| formula | space group | theory | result |
|---|---|---|---|
| orthorhombic Ga₃LaSrO₇ | Cmm2, #35 | r2SCAN meta-GGA | √⟨u²⟩ per Cartesian component for Sr at 298 K 0.094 angstrom; √⟨u²⟩ per Cartesian component for La at 298 K 0.083 angstrom; √⟨u²⟩ per Cartesian component for Ga at 298 K 0.075 angstrom; √⟨u²⟩ per Cartesian component for O at 298 K 0.102 angstrom |
| trigonal barium tetragermanate (BaGe₄O₉) | P321, #150 | r2SCAN meta-GGA | √⟨u²⟩ per Cartesian component for Ba at 298 K 0.099 angstrom; √⟨u²⟩ per Cartesian component for Ge at 298 K 0.068 angstrom; √⟨u²⟩ per Cartesian component for O at 298 K 0.089 angstrom |
| orthorhombic Sc₄AsTe₃ | Cmmm, #65 | r2SCAN meta-GGA | √⟨u²⟩ per Cartesian component for Sc at 298 K 0.102 angstrom; √⟨u²⟩ per Cartesian component for As at 298 K 0.089 angstrom; √⟨u²⟩ per Cartesian component for Te at 298 K 0.090 angstrom |
| orthorhombic PbRb₃Cl₅ | Pnma, #62 | r2SCAN+rVV10 | √⟨u²⟩ per Cartesian component for Rb at 298 K 0.161 angstrom; √⟨u²⟩ per Cartesian component for Pb at 298 K 0.138 angstrom; √⟨u²⟩ per Cartesian component for Cl at 298 K 0.164 angstrom |
| monoclinic ZnSiAsP | Cc, #9 | r2SCAN meta-GGA | √⟨u²⟩ per Cartesian component for Zn at 298 K 0.097 angstrom; √⟨u²⟩ per Cartesian component for Si at 298 K 0.079 angstrom; √⟨u²⟩ per Cartesian component for As at 298 K 0.080 angstrom; √⟨u²⟩ per Cartesian component for P at 298 K 0.080 angstrom |
| Cs2UCl6 | P-3m1 | r2SCAN+U | √⟨u²⟩ per Cartesian component for Cs at 298 K 0.188 angstrom; √⟨u²⟩ per Cartesian component for U at 298 K 0.140 angstrom; √⟨u²⟩ per Cartesian component for Cl at 298 K 0.193 angstrom |
| orthorhombic AgNa₃O₂ | Ibam, #72 | r2SCAN meta-GGA | √⟨u²⟩ per Cartesian component for Na at 298 K 0.108 angstrom; √⟨u²⟩ per Cartesian component for Ag at 298 K 0.093 angstrom; √⟨u²⟩ per Cartesian component for O at 298 K 0.098 angstrom |
| Ba2ZnS3 | Pnma | r2SCAN+rVV10 | √⟨u²⟩ per Cartesian component for Ba at 298 K 0.098 angstrom; √⟨u²⟩ per Cartesian component for Zn at 298 K 0.102 angstrom; √⟨u²⟩ per Cartesian component for S at 298 K 0.098 angstrom |
| La2Ni2O5 | C2/c | r2SCAN+U | √⟨u²⟩ per Cartesian component for La at 298 K 0.080 angstrom; √⟨u²⟩ per Cartesian component for Ni at 298 K 0.070 angstrom; √⟨u²⟩ per Cartesian component for O at 298 K 0.095 angstrom |
| rhombohedral BaSr₂P₂O₈ | R-3m, #166 | r2SCAN meta-GGA | √⟨u²⟩ per Cartesian component for Ba at 298 K 0.086 angstrom; √⟨u²⟩ per Cartesian component for Sr at 298 K 0.090 angstrom; √⟨u²⟩ per Cartesian component for P at 298 K 0.072 angstrom; √⟨u²⟩ per Cartesian component for O at 298 K 0.099 angstrom |
| LaSF | P4/nmm | r2SCAN meta-GGA | √⟨u²⟩ per Cartesian component for La at 298 K 0.075 angstrom; √⟨u²⟩ per Cartesian component for S at 298 K 0.084 angstrom; √⟨u²⟩ per Cartesian component for F at 298 K 0.096 angstrom |
| Na3GeTe3 | P21/c | r2SCAN+rVV10 | √⟨u²⟩ per Cartesian component for Na at 298 K 0.215 angstrom; √⟨u²⟩ per Cartesian component for Ge at 298 K 0.126 angstrom; √⟨u²⟩ per Cartesian component for Te at 298 K 0.166 angstrom |
| orthorhombic In₆Ba₄O₁₃ | Iba2, #45 | r2SCAN meta-GGA | √⟨u²⟩ per Cartesian component for Ba at 298 K 0.087 angstrom; √⟨u²⟩ per Cartesian component for In at 298 K 0.075 angstrom; √⟨u²⟩ per Cartesian component for O at 298 K 0.101 angstrom |
| orthorhombic WZr₃N₆ | Cmc2₁, #36 | r2SCAN meta-GGA | √⟨u²⟩ per Cartesian component for Zr at 298 K 0.061 angstrom; √⟨u²⟩ per Cartesian component for W at 298 K 0.054 angstrom; √⟨u²⟩ per Cartesian component for N at 298 K 0.073 angstrom |
| trigonal PdSrAsO₆ | P312, #149 | r2SCAN meta-GGA | √⟨u²⟩ per Cartesian component for Sr at 298 K 0.090 angstrom; √⟨u²⟩ per Cartesian component for Pd at 298 K 0.066 angstrom; √⟨u²⟩ per Cartesian component for As at 298 K 0.071 angstrom; √⟨u²⟩ per Cartesian component for O at 298 K 0.089 angstrom |
| open-framework silicon (Si24) | Cmcm, #63 | r2SCAN meta-GGA | √⟨u²⟩ per Cartesian component for Si at 298 K 0.080 angstrom |
| tetragonal InCu₂BS₄ | I-4, #82 | r2SCAN meta-GGA | √⟨u²⟩ per Cartesian component for Cu at 298 K 0.118 angstrom; √⟨u²⟩ per Cartesian component for In at 298 K 0.094 angstrom; √⟨u²⟩ per Cartesian component for B at 298 K 0.086 angstrom; √⟨u²⟩ per Cartesian component for S at 298 K 0.085 angstrom |
| cubic Ac₃CsF₁₀ | Fm-3m, #225 | r2SCAN meta-GGA | √⟨u²⟩ per Cartesian component for Cs at 298 K 0.161 angstrom; √⟨u²⟩ per Cartesian component for Ac at 298 K 0.087 angstrom; √⟨u²⟩ per Cartesian component for F at 298 K 0.147 angstrom |
| orthorhombic IrLa₃ | Pnma, #62 | r2SCAN meta-GGA | √⟨u²⟩ per Cartesian component for La at 298 K 0.127 angstrom; √⟨u²⟩ per Cartesian component for Ir at 298 K 0.145 angstrom |
| orthorhombic Pd₄Sc₅Si₆ | Immm, #71 | r2SCAN meta-GGA | √⟨u²⟩ per Cartesian component for Sc at 298 K 0.075 angstrom; √⟨u²⟩ per Cartesian component for Pd at 298 K 0.071 angstrom; √⟨u²⟩ per Cartesian component for Si at 298 K 0.072 angstrom |
| CaScGaS4 | Imma | r2SCAN meta-GGA | √⟨u²⟩ per Cartesian component for Ca at 298 K 0.096 angstrom; √⟨u²⟩ per Cartesian component for Sc at 298 K 0.091 angstrom; √⟨u²⟩ per Cartesian component for Ga at 298 K 0.086 angstrom; √⟨u²⟩ per Cartesian component for S at 298 K 0.091 angstrom |
| tetragonal IrSc₂O₆ | P4₂/mnm, #136 | r2SCAN meta-GGA | √⟨u²⟩ per Cartesian component for Sc at 298 K 0.070 angstrom; √⟨u²⟩ per Cartesian component for Ir at 298 K 0.051 angstrom; √⟨u²⟩ per Cartesian component for O at 298 K 0.078 angstrom |
| tetragonal AlKTe₂ | I4/mcm, #140 | r2SCAN+rVV10 | √⟨u²⟩ per Cartesian component for K at 298 K 0.152 angstrom; √⟨u²⟩ per Cartesian component for Al at 298 K 0.116 angstrom; √⟨u²⟩ per Cartesian component for Te at 298 K 0.116 angstrom |
| triclinic V₇S₈ | P-1, #2 | r2SCAN meta-GGA | √⟨u²⟩ per Cartesian component for V at 298 K 0.075 angstrom; √⟨u²⟩ per Cartesian component for S at 298 K 0.073 angstrom |